Calculated properties

Crystal & Space group & Functional & Unit cell volume [Å³] & Number of formula units Z & Volume per atom [Å³] \\
\hline
orthorhombic AuKS & Cmcm & GGA-PBEsol & 322.8 & 4 & 26.90 \\